Simulation summary

* CaY2Pd4Ga2 (space group C2/m): r2SCAN unscreened intraband plasma energy 3.90 eV, minimum Drude plasma frequency over polarization directions 2.85 eV, energy of the lowest plasmon mode 11.92 eV, localised surface plasmon Q factor (−ε1/ε2) for 633 nm light 0.73, solar absorptivity of the opaque material 37 %, luminous transmittance T_lum for a 10 nm thin film 43 %
* rhombohedral Ag3SF (space group R3): SevenNet-0 (machine-learned potential) lowest optical phonon frequency at Γ (imaginary shown as negative) 45.65 cm-1
* triclinic BaV3(BO3)4 (space group P1): r2SCAN+U shifted to the HSE06 gap long-wavelength index of refraction 2.27, high-frequency dielectric constant ε∞ 5.16, refractive index at 589 nm 1.57, Δn(λ → ∞) 0.299, birefringence Δn at 589 nm 0.632, direct absorption onset at α = 1 μm⁻¹ 1.30 eV
* monoclinic K2Cu2HgCl6 (space group C2/m): r2SCAN+rVV10 cell volume per atom 25.6 Å^3/atom
* rhombohedral perovskite KNbO3: r2SCAN absorption edge at α = 10 μm⁻¹ 3.706 eV, refractive index at 589 nm 2.375, k at 589 nm 0.000; vs experiment: KNbO3 (Amm2): refractive index = 2.3
* monoclinic C12H8Ca2O6 (space group P21/c): r2SCAN+rVV10 energy separation between the two highest valence bands 0.00 eV
* monoclinic SmPN3 (space group C2/c): r2SCAN distance between nearest nitrogen atoms 1.53 Å, first-neighbor distance r(P–N) 1.59 Å, first-neighbor distance r(Sm–N) 2.39 Å
* Mg2SeS (space group R-3m), Yb on Mg's site: r2SCAN with HSE06 band edges ε(+/0) − Ev 1.27 eV, donor ionization energy (+/0) 1.62 eV
* β-Ga2O3, N atom occupying an O lattice site complexed with a Be atom occupying a Ga lattice site (N_O–Be_Ga): HSE06 (remark: Be_Ga–N_O(+2) has rearranged away from the named sites; the host may rearrange around Be_Ga–N_O(+2); Be_Ga–N_O(+1) is lower with its parts further apart) ε(2+/+) − Ev 1.61 eV, Ec − ε(2+/+) 2.57 eV
* a-Si56N44 (density 2.637 g/cm³): r2SCAN+rVV10 (remark: a learned potential made the glass) calculated pressure -3.2 GPa
* hexagonal Sc3GaAl3Ge2 (space group P-62m): PET-OMAD-S (machine-learned potential) formation energy from the elements -0.60 eV per atom
* triclinic C10H18N4O4S3 (space group P-1): HSE06 computed bandgap 4.99 eV